{"formula": "MoW", "sg": "Cmmm", "xc": "PET-MAD-S 1.6 (machine-learned potential)", "unit cell volume [Å³]": 63.44, "number of formula units Z": 2}
{"formula": "VNb₂TaS₁₀", "sg": "Pm", "xc": "r2SCAN+D3(BJ)", "unit cell volume [Å³]": 377.1, "number of atoms in the cell": 14, "volume per atom [Å³]": 26.94}